{"compound": "KH₂PO₄", "space_group": "#4", "method": "r²SCAN", "unit cell volume (Z = 8) [Å³]": 776.3}
{"compound": "ZnCd3SeS2Te", "space_group": "Cm", "method": "HSE06", "volume of the conventional unit cell [Å³]": 434.6, "number of formula units Z": 2}
{"compound": "ordered YCuGe₀.₅Sn₀.₅", "space_group": "#156", "method": "MACE-MPA-0 (machine-learned potential)", "unit cell volume [Å³]": 123.2, "number of atoms in the cell": 6}
{"compound": "intermetallic Fe₅Al₆", "space_group": "#71", "method": "PBEsol", "cell volume [Å³]": 278.6, "number of formula units Z": 2}
{"compound": "BaZnOS", "space_group": "#63", "method": "r²SCAN+rVV10", "volume of the conventional unit cell [Å³]": 307.4, "number of atoms in the cell": 16, "volume per atom [Å³]": 19.21}
{"compound": "Ca3Si2O7", "space_group": "P21/c", "method": "r²SCAN", "unit cell volume [Å³]": 642.2, "number of atoms in the cell": 48, "volume per atom [Å³]": 13.38}
{"compound": "MgPd5Te", "space_group": "P4/mmm", "method": "PBEsol", "unit cell volume [Å³]": 116.0, "number of formula units Z": 1, "volume per atom [Å³]": 16.57}
{"compound": "lead gallium fluoride PbGaF₇", "space_group": "#14", "method": "r²SCAN+rVV10", "unit cell volume [Å³]": 441.4, "number of atoms in the cell": 36}
{"compound": "barium copper silicide Ba₂Cu₃Si₅", "space_group": "#72", "method": "r²SCAN", "unit cell volume (Z = 4) [Å³]": 760.8}
{"compound": "Ga₃PAs₂", "space_group": "#8", "method": "revPBE", "unit cell volume (24 atoms) [Å³]": 563.7}
{"compound": "cubic antiperovskite Ba₃NAs", "method": "r²SCAN+D3(BJ)", "volume of the unit cell [Å³]": 159.2, "number of formula units Z": 1}
{"compound": "Ca2HfZrSb4", "space_group": "P2/m", "method": "PBEsol", "cell volume [Å³]": 215.8, "number of formula units Z": 1}
{"compound": "CuIn", "space_group": "P3m1", "method": "PBE", "unit cell volume (4 atoms) [Å³]": 76.34}
{"compound": "MgCoFe4O8", "space_group": "F-43m", "method": "r²SCAN+U", "cell volume V (Z = 4) [Å³]": 605.9}
{"compound": "SbAl₃As₄", "space_group": "#156", "method": "HSE06", "conventional cell volume (8 atoms) [Å³]": 203.5}
{"compound": "ordered Sn₀.₄Ge₀.₆Se", "space_group": "#166", "method": "r²SCAN", "volume of the conventional unit cell (hexagonal axes, 30 atoms) [Å³]": 724.6}
{"compound": "bismuth copper oxide Bi₂CuO₄", "space_group": "#108", "method": "r²SCAN", "unit cell volume (28 atoms) [Å³]": 434.0, "volume per atom [Å³]": 15.50}
{"compound": "indium gallium aluminum nitride InGaAl₂N₄", "space_group": "#12", "method": "AM05", "unit cell volume [Å³]": 154.5, "number of formula units Z": 2}
{"compound": "ScRh6Ir2", "space_group": "Immm", "method": "r²SCAN", "conventional cell volume (18 atoms) [Å³]": 258.5, "volume per atom [Å³]": 14.36}
{"compound": "Ta₂Mo₂S₇Te", "space_group": "#156", "method": "rev-vdW-DF2", "unit cell volume [Å³]": 233.5, "number of formula units Z": 1}
{"compound": "molybdenum chromium nitride Mo₂CrN", "space_group": "#194", "method": "PBEsol", "unit cell volume (Z = 2) [Å³]": 97.25}
{"compound": "Fe2Pt3Pd3", "space_group": "P4mm", "method": "PBEsol", "unit cell volume (8 atoms) [Å³]": 113.2}
{"compound": "Mg₂SnPBr₃", "space_group": "#11", "method": "r²SCAN+rVV10", "cell volume [Å³]": 384.7, "number of atoms in the cell": 14}
{"compound": "scandium zirconium germanide Sc₂ZrGe₃", "space_group": "#62", "method": "r²SCAN", "volume of the unit cell [Å³]": 454.1, "number of atoms in the cell": 24, "volume per atom [Å³]": 18.92}